r2SCAN meta-GGA gives triclinic Ba2Al3O6F [P-1, triclinic] a volume of the unit cell (48 atoms) of 732.5 Å³ and a volume per atom of 15.26 Å³.

SOGGA11 gives tetragonal NiPd2Sn [P4/mmm, tetragonal] a cell volume V of 62.73 Å³ and a number of formula units Z of 1.

HSE12s predicts that monoclinic NbMo5 [P2/m, monoclinic] has a unit cell volume of 94.07 Å³, a number of formula units Z of 1 and a volume per atom of 15.68 Å³.

PET-MAD-S 1.6 (machine-learned potential) predicts that Ag5CuIn2 [Pm] has a unit cell volume of 140.5 Å³, a number of formula units Z of 1 and a volume per atom of 17.57 Å³.

r2SCAN meta-GGA predicts that L12 PdAu3 has a unit cell volume (4 atoms) of 67.64 Å³.

DFT (PBE) predicts that YCu2O4 [C2/c] has a cell volume of 313.0 Å³ and a number of atoms in the cell of 28.

HSE06+D3(BJ) predicts that monoclinic C6H11F6N2P [P2_1/c, monoclinic] has a unit-cell volume (Z = 4) of 1009 Å³.

r2SCAN+U predicts that Zn3MoO4 [P42/mmc] has a unit cell volume (Z = 2) of 199.2 Å³.

r2SCAN+rVV10 predicts that hexagonal MgAu6In [P-6m2, hexagonal] has a cell volume (8 atoms) of 141.2 Å³.

r2SCAN+SOC predicts that Zr4PdZn [Cmmm] has a unit cell volume (12 atoms) of 243.1 Å³ and a volume per atom of 20.26 Å³.

r2SCAN+rVV10 gives tetragonal Lu2PSe [P4/mmm, tetragonal] a unit cell volume of 84.72 Å³ and a number of formula units Z of 1.

r2SCAN meta-GGA gives tetragonal AlBP2 [P-4m2, tetragonal] a cell volume V (Z = 1) of 63.63 Å³.

DFT (PBEsol) gives rhombohedral ordered InP0.75As0.25 [R3m, rhombohedral] a unit-cell volume (hexagonal axes, 24 atoms) of 625.6 Å³.

r2SCAN meta-GGA gives NaPt4Ga2 [P42/mnm] a cell volume V of 238.1 Å³, a number of formula units Z of 2 and a volume per atom of 17.01 Å³.

SevenNet-0 (machine-learned potential) gives tetragonal Fe3Ni2 [P4/mmm, tetragonal] a unit cell volume (Z = 2) of 114.1 Å³.

DFT (PBEsol) predicts that Au4In2SnSb [I4/mmm] has a unit cell volume of 359.0 Å³, a number of formula units Z of 2 and a volume per atom of 22.44 Å³.

r2SCAN meta-GGA predicts that triclinic Cs18Cu7O8Te5 [P1, triclinic] has a unit cell volume of 1420 Å³ and a number of atoms in the cell of 38.

DFT (PBE) gives trigonal SrZn2Sb2 [P-3m1, trigonal] a unit cell volume (5 atoms) of 138.7 Å³ and a volume per atom of 27.75 Å³.

r2SCAN meta-GGA gives tetragonal K2NaMnH5 [I4/mcm, tetragonal] a cell volume of 620.3 Å³ and a number of atoms in the cell of 36.

MACE-MPA-0+D3(BJ) (machine-learned potential) predicts that wurtzite gallium antimonide [P6_3mc, hexagonal] has a unit cell volume (Z = 2) of 114.5 Å³.

DFT (PBEsol) gives face-centered cubic rhenium a unit cell volume (4 atoms) of 58.39 Å³.

r2SCAN+rVV10 gives monoclinic Sn3O4 (tritin tetroxide) [P2_1/c, monoclinic] a unit cell volume (Z = 2) of 226.0 Å³.

PET-MAD-S 1.6 (machine-learned potential) gives orthorhombic ThGa [Pnma, orthorhombic] a unit cell volume of 397.0 Å³ and a number of formula units Z of 8.

MACE-MPA-0 (machine-learned potential) predicts that rhombohedral In3Al2P2Sb3 [R3m, rhombohedral] has a unit-cell volume (hexagonal axes, 30 atoms) of 886.2 Å³.